DFT results

| compound | space group | case | method | remark | result |
|---|---|---|---|---|---|
| monoclinic AlGa2InS6 | C2/c | (001) face, film 12.4 angstroms in thickness | PBEsol | - | surface ionization energy 6.4 eV |
| orthorhombic AuBa | Cmcm | - | r2SCAN | - | wavelength (dip in reflectance) 480 nm; reflectance (dip in reflectance) 24 % |
| tetragonal Pt4Sn3Sr2Zr | P-4m2 | - | r2SCAN | - | field gradient Vzz (Sr) 1.81 ×10²¹ V/m²; field gradient's asymmetry (Sr) 0.72; quadrupole coupling size (Sr) 13.3 MHz; highest NQR line (Sr) 2.13 MHz; field gradient Vzz (Zr) 6.74 ×10²¹ V/m²; field gradient's asymmetry (Zr) 0.00 |
| rhombohedral As2Ni2O8Sr | R-3 | (0001) face | r2SCAN+U | - | surface ionization energy 5.8 eV |
| tetragonal HfRh2Y | P4/mmm | - | r2SCAN | - | colour CIELAB (L*) 70; colour CIELAB (a*) 8; colour CIELAB (b*) 8; colour CIELAB (C*) 11 |
| monoclinic Ca4Ir2Zn3 | C2/m | - | r2SCAN | - | permittivity at 633 nm (ε1) -3.2; permittivity at 633 nm (ε2) 12 |
| Pt2InF8 | C2/m | +1% biaxial strain in the (010) plane | PET-OMat-S (machine-learned potential) | - | energy relative to the unstrained cell 0.867 meV/atom; mean in-plane stress, positive in tension 0.847 GPa |
| monoclinic GeSSnTe | Pm | under biaxial strain of +0.5% in the (100) plane | PBEsol | - | lowest optical phonon at the zone centre (negative if imaginary) 55.04 cm⁻¹ |
| triclinic MnO5PSn | P-1 | - | r2SCAN+U shifted to the HSE06 gap | - | refractive index at 589 nm (at 20° from c) 1.95; refractive index at 589 nm (at 20° from a) 2.03; refractive index at 589 nm (at 8° from b) 2.34 |
| monoclinic H4LiRbZn | P21/m | - | r2SCAN shifted to the HSE06 gap | - | refractive index at 589 nm (at 37° from c) 1.77; refractive index at 589 nm (at 52° from a) 1.80; refractive index at 589 nm (along b) 1.81 |
| hexagonal CGaHf2 | P63/mmc | - | r2SCAN | - | shear modulus 110 GPa; Young's modulus 266 GPa |
| orthorhombic AsDyS | Pnma | free holes | HSE06 | - | Seebeck coefficient at 600 K (doping 1e+18 per cm³) -61 μV/K; Seebeck coefficient at 600 K (doping 1e+19 per cm³) -6 μV/K; Seebeck coefficient at 600 K (doping 1e+20 per cm³) 45 μV/K |
| orthorhombic BaGeHgSe4 | Ama2 | - | r2SCAN+rVV10 shifted to the HSE06 gap | - | calculated onset above band gap 0.52 eV; onset of direct absorption at 10 per μm 3.04 eV; direct absorption at 589 nm 0.00 per μm; efficiency of an ideal solar cell 0.5 μm thick by direct absorption 9.7 % |
| monoclinic Nb2V3W2 | C2/m | - | r2SCAN | - | states at Fermi level with spin-orbit coupling 1.11 per eV per atom; cohesive energy with spin-orbit coupling 5.97 eV/atom |
| ZnRh2Se4 | Fd-3m | interstitial Zn | r2SCAN with HSE06 band edges | further charges may be stable | transition level above valence band (+2/+1) 0.67 eV; transition level below conduction band (+2/+1) 0.66 eV; transition level above valence band (+1/0) 0.68 eV; transition level below conduction band (+1/0) 0.65 eV |
| triclinic C15H15N3O3S | P-1 | - | r2SCAN+rVV10 | - | electron mass (at 2° from b) 1.2 m_e |
| trigonal CuS4Ta2 | P3m1 | - | r2SCAN+rVV10 | - | exfoliation energy 24.6 meV/Å²; exfoliation energy 34 meV/atom; exfoliation energy from a better stacking 25.9 meV/Å²; layer states at Fermi level 0.31 per eV per atom; layer step in vacuum level 0.07 eV |
| rhombohedral Mg3Rh4Zr | R-3m | - | r2SCAN | - | field gradient Vzz (Zr) 0.39 ×10²¹ V/m²; field gradient's asymmetry (Zr) 0.00; quadrupole coupling size (Zr) 1.66 MHz; highest NQR line (Zr) 0.499 MHz |
| B19 IrMo | - | (001) face, terminated by Ir over Mo | r2SCAN | - | surface energy 2.6 J/m² |
| double perovskite IrLa2NaO6 | - | - | r2SCAN | - | magnetic moment 0.0 μB per atom |
| triclinic GeO5PuTl | P-1 | - | r2SCAN | - | magnetic moment 0.4 μB per atom |
| monoclinic C4H6ClN3Zn | P21/c | - | r2SCAN+rVV10 | - | elastic constant (C46) -8.0 GPa |
| monoclinic As4BaCa5 | C2/m | - | r2SCAN+rVV10 | - | bulk over shear modulus 1.86; longitudinal sound speed 4.01 km/s; transverse sound speed 2.24 km/s; mean sound speed 2.49 km/s; Debye temperature 237 K; minimum lattice thermal conductivity 0.48 W/(m K) |
| Sc3N2S | P63/mmc | - | r2SCAN | - | states at the Fermi level per eV per atom of its element (Sc 3d) 0.39; states at the Fermi level per eV per atom of its element (N 2p) 0.024; states at the Fermi level per eV per atom of its element (S 3p) 0.029 |